DFT results

At the r²SCAN level, Pd7Se2 (P21/c) shows a volume of the unit cell (Z = 2) of 284.6 Å³ and a volume per atom of 15.81 Å³.
According to r²SCAN+rVV10, F2 Ru1 S1 (P3$_{1}$21) has a volume of the unit cell (Z = 6) of 338.4 Å³.
At the r²SCAN+rVV10 level, In2AlAsP2 (R-3m) shows a volume of the unit cell (hexagonal axes) of 887.0 Å³, a number of formula units Z of 6 and a volume per atom of 24.64 Å³.
At the r²SCAN level, Ca1 Cu1 Sb1 Sr1 (I-4m2) shows a volume of the unit cell (8 atoms) of 223.4 Å³ and a volume per atom of 27.92 Å³.
At the r²SCAN level, Zr5Pt3B (P63/mcm) shows a volume of the unit cell (Z = 2) of 325.4 Å³.
According to PBEsol, Pb3P2Se6 (P-3) has a volume of the unit cell (11 atoms) of 305.8 Å³ and a volume per atom of 27.80 Å³.
At the r²SCAN level, Al2 La5 Th1 (Amm2) shows a volume of the unit cell (Z = 2) of 488.3 Å³.
At the LDA level, As2 Pb1 Te4 (R-3m) shows a volume of the unit cell (hexagonal axes, 21 atoms) of 590.4 Å³ and a volume per atom of 28.11 Å³.
At the PBE level, Au2SbAsO8 (C2) shows a volume of the unit cell of 426.3 Å³, a number of formula units Z of 2 and a volume per atom of 17.76 Å³.
At the r²SCAN level, Pd12CuAu3 (P4/mmm) shows a volume of the unit cell (16 atoms) of 243.4 Å³.
At the PBEsol level, rutile VO$_{2}$ shows a volume of the unit cell of 57.66 Å³ and a number of formula units Z of 2.
According to vdW-DF-C09, As2 Hf1 Mg1 Ti2 (I4mm) has a volume of the unit cell (12 atoms) of 209.9 Å³.
At the r²SCAN level, Ba2 O6 Te1 Tl1 (R-3) shows a volume of the unit cell (hexagonal axes, Z = 3) of 472.5 Å³.
At the PBEsol level, As3 B4 Bi5 In4 (Pmm2) shows a volume of the unit cell (Z = 1) of 400.3 Å³.
According to PET-OMat-S (machine-learned potential), 2H-SiGe has a volume of the unit cell of 87.79 Å³ and a number of formula units Z of 2.
At the r²SCAN+rVV10 level, Ba2LiAgP2 (C2/m) shows a volume of the unit cell (Z = 4) of 612.0 Å³.
At the PBEsol+SOC level, F8 Na2 U1 (I4/mmm) shows a volume of the unit cell (22 atoms) of 326.4 Å³.
At the r²SCAN level, Hf2 Os1 W1 (Fm-3m) shows a volume of the unit cell of 280.0 Å³, a number of formula units Z of 4 and a volume per atom of 17.50 Å³.
At the HSE06 level, In1 Mn1 (P6/mmm) shows a volume of the unit cell of 136.4 Å³ and a number of atoms in the cell of 6.
According to HISS+SOC, Pb1 Se4 Sn3 (Cmmm) has a volume of the unit cell (16 atoms) of 439.1 Å³.
At the MACE-MPA-0 (machine-learned potential) level, Cu8 Ge2 La4 P5 Sb1 (Fmm2) shows a volume of the unit cell (80 atoms) of 1429 Å³.
At the r²SCAN level, Ag1 Al2 Ca1 Ga1 (I4mm) shows a volume of the unit cell (Z = 2) of 199.5 Å³.
According to r²SCAN, Al2 C3 Th2 (Pnnm) has a volume of the unit cell of 221.1 Å³, a number of atoms in the cell of 14 and a volume per atom of 15.79 Å³.
According to vdW-DF-cx, matlockite-type BiOI has a volume of the unit cell (6 atoms) of 145.4 Å³ and a volume per atom of 24.23 Å³.
According to PET-OMat-S (machine-learned potential), cuprite (Cu$_{2}$O) has a volume of the unit cell of 78.56 Å³, a number of formula units Z of 2 and a volume per atom of 13.09 Å³.
According to PBEsol, MgCdZn2O4 (Amm2) has a volume of the unit cell of 215.4 Å³ and a number of formula units Z of 2.
At the PET-OMat-S (machine-learned potential) level, C4 Ta1 Ti3 (P-43m) shows a volume of the unit cell of 108.1 Å³ and a number of atoms in the cell of 8.
According to r²SCAN+rVV10, ZrOSe (R-3m) has a volume of the unit cell (hexagonal axes, Z = 6) of 323.8 Å³.
At the HSE06 level, hexagonal P4O10 (R3c) shows a volume of the unit cell (hexagonal axes) of 1538 Å³, a number of formula units Z of 6 and a volume per atom of 18.31 Å³.
According to MS2, zircon-type YVO$_{4}$ has a volume of the unit cell of 319.0 Å³ and a number of formula units Z of 4.
According to rVV10, Mo1 S4 Ti1 (Pm) has a volume of the unit cell of 112.9 Å³, a number of atoms in the cell of 6 and a volume per atom of 18.81 Å³.
At the r²SCAN+U+rVV10 level, Cr1 Cs1 F4 (C2/c) shows a volume of the unit cell (Z = 4) of 458.2 Å³.